PBEsol, at 300 K with vibrations gives TiVMoB₇ in No. 166 a volume at 300 K with vibrations by PBEsol of 8.23 Å³ per atom.

r2SCAN meta-GGA gives NaCl-type thorium monosulfide a density of 9.36 g/cm³, a cohesive energy of 6.49 eV/atom and a states at Fermi level of 0.63 per eV per atom. Measurements on it find a density of 9.56 g/cm³ (given as specific gravity) and a cohesive energy of 6.55 eV per atom (heat of atomization).

r2SCAN meta-GGA gives Ag₂AuIn₅Bi in No. 46 a density of 9.52 g/cm³, an energy above competing phases of 85 meV/atom, a cohesive energy of 2.67 eV/atom and a states at Fermi level of 0.40 per eV per atom.

DFT (PBEsol) predicts that TiMo₂ in No. 139 has a bulk modulus of 210 GPa.

HSE06 hybrid DFT predicts that Zn₃Ga₂Si₃N₈ in No. 81 has a theoretical band gap of 4.15 eV.

HSE06 hybrid DFT gives Pb3(CO3)2F2 in C2 a theoretical least direct gap of 5.26 eV.

Boltzmann equation in PET-MAD, on a structure that the potential relaxed and DFT didn't predicts that KLi₂PS₄ in No. 121 (temperature: 300) has a mean lattice thermal conductivity at 300 K by the Boltzmann equation in a learned potential of 3.02 W/(m K), a lattice thermal conductivity in its best direction at 300 K by the Boltzmann equation in a learned potential of 3.41 W/(m K), a lattice thermal conductivity in its worst direction at 300 K by the Boltzmann equation in a learned potential of 2.25 W/(m K), a ratio of the best direction's lattice thermal conductivity to the worst's at 300 K by the Boltzmann equation in a learned potential of 1.51, a mean lattice thermal conductivity with one isotope of each element at 300 K by the Boltzmann equation in a learned potential of 3.05 W/(m K) and a mean width of the phonons, as a share of their frequency, at 300 K by the Boltzmann equation in a learned potential of 2.7 %.

HSE06@PBE gives GaAl₂As₂Sb in No. 119 a theoretical smallest direct gap of 1.678 eV.

r2SCAN+rVV10 predicts that LuCuSe2 in P3m1 has a density of 7.52 g/cm³, an energy above competing phases of 14 meV/atom and a cohesive energy of 4.88 eV/atom. When LuCuSe2 (trigonal, P-3) is measured, the density is 7.35 g/cm³ (X-ray).

DD-RSH-CAM with spin-orbit coupling predicts that Ca2Mg3CdN4 in P3m1 has a theoretical band gap of 2.14 eV.

a learned potential, Reuss's bound at 300 K, on a structure that the potential relaxed and DFT didn't gives Hf14Bi in R-3 a Reuss bulk modulus at 300 K by a learned potential of 103.5 GPa.

DFT (PBE) predicts that RbBSe₃ in No. 9 has a theoretical least direct gap of 1.55 eV.

r2SCAN meta-GGA gives CsYZr2O6 in Cm a volume of 20.4 Å³ per atom.

r2SCAN+rVV10 predicts that NaLi₂InP₂ in No. 122 has a volume of 20.0 Å³ per atom.

WC gives HgGa2Te4 in I-4 a volume of 31.3 Å³ per atom.

r2SCAN+U+rVV10 predicts that InVCl₃ in No. 74 has a largest altermagnetic splitting of 0.10 eV, a mean altermagnetic splitting of 0.018 eV and a lead of the best altermagnetic order over the best other of 8.7 meV per magnetic atom.

r2SCAN+rVV10 predicts that K₄HfTe₄ in No. 62 has a formation energy of -1.20 eV per atom.

LDA+SOC gives an ultrathin sheet of boron antimonide (two layers, turned 180°, Sb over Sb) a binding energy of the two layers of 0.201 J/m².

r2SCAN meta-GGA gives LuNiOsSi₂ in No. 119 a volume of 15.2 Å³ per atom.

DFT (PBEsol) predicts that BaPt₂B in No. 127 has a volume of 21.8 Å³ per atom.

r2SCAN+rVV10 predicts that mercurous oxide in No. 2 has an energy above competing phases of 18 meV/atom.

r2SCAN+rVV10 predicts that ThAsSe in I4/mmm has a formation energy of -1.66 eV per atom.

r2SCAN meta-GGA gives La₄GdS₄Cl in No. 12 a density of 5.90 g/cm³, an energy above competing phases of 32 meV/atom, a cohesive energy of 5.56 eV/atom and a states at Fermi level of 0.58 per eV per atom.

PBEsol on HSE06 bands + SOC predicts that hexagonal Li3P in P63/mmc (+0.5% biaxial strain in the (11-20) plane) has an electron mobility at 300 K (mean over directions) of 235.8 cm²/(V s), an electron mobility at 300 K (in the strained plane, on average) of 244.6 cm²/(V s), an electron mobility at 300 K (normal to the strained plane) of 218.2 cm²/(V s), a hole mobility at 300 K (mean over directions) of 44.84 cm²/(V s), a hole mobility at 300 K (in the strained plane, on average) of 33.51 cm²/(V s) and a hole mobility at 300 K (normal to the strained plane) of 67.52 cm²/(V s).

r2SCAN meta-GGA gives TiP₂S₆ in No. 43 a density of 2.12 g/cm³, an energy above competing phases of -46 meV/atom and a cohesive energy of 3.94 eV/atom.

HSE06 hybrid DFT gives the TiGe₂O₆(001) surface in No. 5 (17.3 Å film) a surface ionization energy of 9.42 eV.

DFT (PBE) gives CaNiAl₂ in No. 63 a volume of 18.8 Å³ per atom.

r2SCAN+rVV10 predicts that Sr₃Mn₄Hg₂P₆ in No. 12 has a mean electron effective mass of 1.21 electron masses.

PET-OMAD-S (machine-learned potential) predicts that VZn₃ in No. 221 (at 4 GPa) has a shear modulus (Hill average) of 72.78 GPa, a Young's modulus (Hill average) of 186.5 GPa, an elastic constant C11 of 210.8 GPa, an elastic constant C12 of 107.9 GPa, an elastic constant C44 of 91.84 GPa and a Poisson's ratio (Hill average) of 0.281.

r2SCAN+U predicts that CuVF₈ in No. 65 has a net magnetic moment of 0.00 μB per atom.

PBE+SOC gives fluorite cadmium(II) fluoride (remark: doubtful) a hole mass (harmonic mean over directions) of 2.773 m_e.

MACE-MPA-0 (machine-learned potential) predicts that Ta₂CSi in No. 25 has a formation energy of -0.18 eV per atom.